Computed values

With LDA+U, we obtain for AgBaSF in P4/nmm a mh* (harmonic average over directions) of 0.721 m_0.

Calculations on zircon lutetium orthovanadate with DFT-LDA yield a mh* (harmonic average over directions) of 8.509 m_0.

With r²SCAN, we obtain for antifluorite Na2S in Fm-3m (remark: doubtful) a mh* (harmonic average over directions) of 1.103 m_0.

Calculations on alpha-potassium hydrogen difluoride in I4/mcm with GGA-PBEsol (remark: doubtful) yield a mh* (harmonic average over directions) of 4.576 m_0.

Calculations on MgZn7S6Se2 in P3m1 (+1.5% biaxial strain in the (0001) plane) with r²SCAN yield a mh* (harmonic average over directions) of 0.463 m_0, a total energy per atom referenced to zero strain of 3.926 meV per atom and an average of the two in-plane principal stresses (tension taken as positive) of 2.087 GPa.

Calculations on CaTa2O6 (calcium metatantalate) in P-31m with GGA-PBEsol yield a mh* (harmonic average over directions) of 2.022 m_0, a VRH shear modulus G of 52.65 GPa, a VRH Young's modulus of 136.5 GPa, an elastic modulus C11 of 269.9 GPa and an elastic modulus C12 of 136.7 GPa.

Calculations on ordered AlP0.5As0.25Sb0.25 in Pmm2 with PW91 (remark: doubtful) yield a mh* (harmonic average over directions) of 0.375 m_0.

With mBJ, we obtain for the sodium mercury oxide Na2HgO2 in I4/mmm (remark: doubtful) a mh* (harmonic average over directions) of 2.977 m_0.